DFT results

Rh2AgAuP4O16 (C2/m) by r²SCAN -> near-Fermi-level density of states (DOS, window half-width ≈ 0.4 eV) 0.406 states/eV per atom, spin polarization P close to the Fermi level -19.06 %, maximum spin magnetic moment on a single atom 0.274 Bohr magnetons
Zr2AuC (P2_1/m), point defect V_{C}⁰, 32 atoms/cell by PBEsol -> near-Fermi-level density of states (DOS, window half-width ≈ 0.4 eV) 0.618 states/eV per atom
Ba2Ga3Si (P6/mmm) by optPBE-vdW -> near-Fermi-level density of states (DOS, window half-width ≈ 0.4 eV) 0.493 states/eV per atom
TaCoMo (P-4m2), 2/2 superlattice by PBEsol -> near-Fermi-level density of states (DOS, window half-width ≈ 0.4 eV) 1.149 states/eV per atom
MnSnS4 (P2/m), ferromagnetic configuration by r²SCAN+rVV10 -> near-Fermi-level density of states (DOS, window half-width ≈ 0.4 eV) 0.092 states/eV per atom, spin polarization P close to the Fermi level 27.98 %, maximum spin magnetic moment on a single atom 3.243 Bohr magnetons
Mg2LaSi2 (P4/mmm) by HSE06 -> near-Fermi-level density of states (DOS, window half-width ≈ 0.4 eV) 0.274 states/eV per atom
W3ReS4Se4 (Pmm2), neutral S-on-Se antisite (site 2 of 2), 24-atom cell by HSE06 -> near-Fermi-level density of states (DOS, window half-width ≈ 0.4 eV) 0.105 states/eV per atom, spin polarization P close to the Fermi level 21.02 %, net spin magnetisation per cell 1.148 Bohr magnetons, maximum spin magnetic moment on a single atom 0.456 Bohr magnetons
ordered Ta0.5Nb0.5Co2 (P6_3mc), ferromagnetic configuration by r²SCAN -> near-Fermi-level density of states (DOS, window half-width ≈ 0.4 eV) 1.179 states/eV per atom, spin polarization P close to the Fermi level -18.58 %, maximum spin magnetic moment on a single atom 1.703 Bohr magnetons